{"formula": "trigonal Ba₃ZnNb₂O₉", "sg": "#164", "case": "aluminum substitutional on zinc (Al_{Zn})", "xc": "r2SCAN with HSE06 band edges", "remark": "further charges may be stable", "unpaired electrons (charge +1)": 0.00, "unpaired electrons (charge 0)": 1}